Simulation summary

When TaNiO4 [P2/c, #13] is calculated with r2SCAN+U, the Ni 3d electron count per atom (filled states) is 8.0, the occupied Ni 3d band centre relative to the VBM is -3.43 eV, the Ta 5d electron count per atom (filled states) is 2.3, the occupied Ta 5d band centre relative to the VBM is -4.12 eV, the O 2p electron count per atom (filled states) is 4.9 and the occupied O 2p band centre relative to the VBM is -3.02 eV. When LiCeSn2 [Cmcm] is calculated with DFT (r2SCAN), the Sn 5p electron count per atom (filled states) is 2.9 and the EF-referenced center of mass of the occupied Sn 5p partial DOS is -2.51 eV. When Ac2GeBr2 [R-3m, #166] is calculated with r2SCAN+rVV10, the Ac 6d electron count per atom (filled states) is 1.8, the Ac 5f electron count per atom (filled states) is 0.3, the occupied Ac 5f band centre relative to the VBM is -2.29 eV, the Ge 4s electron count per atom (filled states) is 1.3, the occupied Ge 4s band centre relative to the VBM is -6.83 eV and the Ge 4p electron count per atom (filled states) is 3.2. When In4Pt3PdSr2 [P-4m2, #115] is calculated with DFT (r2SCAN), the Pd 4d electron count per atom (filled states) is 9.5, the EF-referenced center of mass of the occupied Pd 4d partial DOS is -2.94 eV, the Pt 5d electron count per atom (filled states) is 9.2, the EF-referenced center of mass of the occupied Pt 5d partial DOS is -3.09 eV, the In 5s electron count per atom (filled states) is 1.3 and the EF-referenced center of mass of the occupied In 5s partial DOS is -5.79 eV. We ran r2SCAN+rVV10 on C6H6ClO2PSn [P-1, #2] and found that its Cl 3p electron count per atom (filled states) is 5.5 and its occupied Cl 3p band centre relative to the VBM is -1.85 eV. We ran DFT (r2SCAN) on Co2YSiC [Cmcm, #63] and found that its Y 4d electron count per atom (filled states) is 2.2, its Co 3d electron count per atom (filled states) is 7.9, its EF-referenced center of mass of the occupied Co 3d partial DOS is -2.35 eV, its Si 3p electron count per atom (filled states) is 3.0, its EF-referenced center of mass of the occupied Si 3p partial DOS is -3.77 eV and its C 2p electron count per atom (filled states) is 3.2. We ran DFT (r2SCAN) on AuCuTiHf [P4mm, #99] and found that its Au 5d electron count per atom (filled states) is 9.6 and its EF-referenced center of mass of the occupied Au 5d partial DOS is -5.37 eV. We ran DFT (r2SCAN) on TiIn2ZnO6 [R3, #146] and found that its Zn 3d electron count per atom (filled states) is 9.9, its occupied Zn 3d band centre relative to the VBM is -4.28 eV, its In 5s electron count per atom (filled states) is 0.5, its occupied In 5s band centre relative to the VBM is -4.97 eV, its In 5p electron count per atom (filled states) is 0.7 and its occupied In 5p band centre relative to the VBM is -3.38 eV.